Simulation summary

Pb5Mn3Cl16 (Cm) was studied in r2SCAN+U+rVV10, where its cell volume per atom equals 29.2 Å³ per atom.
Y4AgInO (Cmcm) was studied in r2SCAN meta-GGA, where its principal component of the electric field gradient at the oxygen site equals 2.80 ×10²¹ V/m², its (Vxx − Vyy)/Vzz at the O site equals 0.03, its magnitude of the O quadrupole coupling constant equals 1.73 MHz and its highest NQR transition frequency for O equals 0.519 MHz.
Co2Ga3 (P-4c2) (on the lattice of Co2Sn3) was studied in GGA-PBEsol, where its density of states N(E) averaged over approximately EF ± 0.4 eV equals 1.212 states/eV per atom.
Within r2SCAN meta-GGA, Na2Ni2USe4 (P-1) is found to have a magnitude of the Ni quadrupole coupling constant of 23.3 MHz and a highest NQR transition frequency for Ni of 12.6 MHz.
Nb3PdC (Cmcm) was studied in r2SCAN meta-GGA, where its interband contribution to ε2 at 0.5 eV equals 78, its interband contribution to ε2 at 0.75 eV equals 64, its interband contribution to ε2 at 1 eV equals 47, its interband contribution to ε2 at 1.25 eV equals 41, its interband contribution to ε2 at 1.5 eV equals 30 and its interband contribution to ε2 at 2 eV equals 26.
Within r2SCAN shifted to the HSE06 gap, TlRa2LaCu2O7 (Pmm2) is found to have a long-wavelength index of refraction of 2.33, a high-frequency dielectric constant of 5.43, an index of refraction n for 589 nm light of 2.60, a long-wavelength birefringence of 0.251, a refractive-index anisotropy at 589 nm of 0.461 and a direct optical absorption onset E_onset at 1 μm⁻¹ of 2.29 eV.
Within r2SCAN meta-GGA, Nb2Se2S (P21/m) is found to have a formation energy per atom of -1.10 eV per atom.
Within r2SCAN+rVV10, LiPbGdSe3 (C2/m) is found to have a formation energy per atom of -1.46 eV per atom.
Within r2SCAN+U+rVV10 shifted to the HSE06 gap, Ti3IBr7 (P1) is found to have a refractive index n for 589 nm light polarised at 28° to the c axis of 1.92, a refractive index n at 56° from [010] (λ = 589 nm) of 2.13 and a principal refractive index at 589 nm (14° from a) of 2.19.
Within r2SCAN+rVV10, Fe8Ga2AlZn (P-1) is found to have a density of states N(E) averaged over approximately EF ± 0.4 eV of 0.321 states/eV per atom, a degree of spin polarisation around EF of -4.49 %, a maximum spin magnetic moment on a single atom of 2.594 μB and a Fe4GaAl–Fe4GaZn mixing energy (C2/m endmembers as reference) of -7.202 meV atom⁻¹.
MgFeRh2C (P4/mmm) was studied in r2SCAN meta-GGA, where its calculated band gap equals 0.00 eV.
Within r2SCAN with HSE06 band edges, N_O in Ag4SiO4 (P4_2/n) (in equilibrium with the phases into which the crystal would decompose) (remark: further charges may be stable) is found to have a formation energy (EF = Eg/2) of 4.50 eV.
Within r2SCAN+rVV10, Am2Bi (I4/mmm) is found to have a worst-axis resistivity scaling figure of merit ρ0 × λ of 115 ×10⁻¹⁶ Ω m² and a degree of transport spin polarisation of 8 %.
Cs2TlSb2Cl9 (P-3m1) was studied in r2SCAN+rVV10, where its formation energy relative to the convex hull equals 18 meV atom⁻¹, its cohesive energy (E_coh) equals 3.04 eV per atom, its ρ equals 3.93 g/cm3 and its spin-orbit-corrected formation energy per atom equals -1.496 eV per atom.
Sc8Ni2Rh (C2/m) was studied in r2SCAN meta-GGA, where its worst-axis resistivity scaling figure of merit ρ0 × λ equals 46.4 ×10⁻¹⁶ Ω m².
Within r2SCAN meta-GGA, ordered Fe3Sn0.5Ge0.5 (P-6m2) is found to have a cell volume per atom of 13.3 Å³ per atom.
Ca4GeS5 (I4) was studied in r2SCAN meta-GGA, where its maximum Pockels coefficient r_max equals 9.75 pm/V, its largest product of the cubed refractive index and the Pockels coefficient equals 131 pm/V and its largest n³r divided by the dielectric constant along the field equals 9.26 pm/V.
Sc4NiRu2Zn (R-3m) was studied in r2SCAN meta-GGA, where its magnitude of the Ru quadrupole coupling constant equals 11.8 MHz, its highest NQR transition frequency for Ru equals 3.53 MHz, its principal component of the electric field gradient at the zinc site equals -0.38 ×10²¹ V/m², its (Vxx − Vyy)/Vzz at the Zn site equals 0.00, its magnitude of the Zn quadrupole coupling constant equals 1.13 MHz and its highest NQR transition frequency for Zn equals 0.338 MHz.
Within r2SCAN + SOC, holes in Sb2SeS2 (C2/m) (remark: The undoped crystal's own electrons and holes change the coefficient by 10 μV/K or more up to 10¹⁸ per cm³ at 900 K, and the second set's often at heavier doping and lower temperature too. Those values hang on the gap, and on giving electrons and holes the same relaxation time. r2SCAN usually makes a gap too narrow. HSE06 gives these bands a gap of 1.36 eV) is found to have a peak thermoelectric power factor per relaxation time at room temperature for a thermopower magnitude of 100 μV/K or more of 8.5 ×10¹⁰ W/(m K² s).
Within r2SCAN meta-GGA, CaGa2Al2 (I4/mmm) is found to have a formation energy per atom of -0.41 eV per atom.
Be_i in Ti5Si4 (P4_12_12) was studied in r2SCAN meta-GGA, where its E_bind (single Be interstitial) equals -1.52 eV, its lattice volume expansion due to a single beryllium interstitial equals 6.4 Å³ and its change in total magnetization of the cell upon insertion of one Be atom equals 0.00 μB.
Gd3Pd7P4 (C2/m) was studied in r2SCAN meta-GGA, where its G equals 54.1 GPa, its tensile modulus equals 144 GPa, its Poisson's ratio σ equals 0.33, its ρ equals 9.43 g/cm3, its bulk modulus (K) equals 139 GPa and its universal anisotropic index equals 0.18.
Cu2Co3Mn3O16 (Cm) was studied in r2SCAN+U (remark: One compound that might be among its lowest competing phases, Cu5Co19O32 (structure by analogy, space group R3m, with 56 atoms in its primitive cell), went uncalculated, so the energy above the hull may be too low), where its formation energy relative to the convex hull equals 175 meV atom⁻¹.
Au5Al2 (C2/c) was studied in r2SCAN meta-GGA, where its bulk modulus B equals 128 GPa.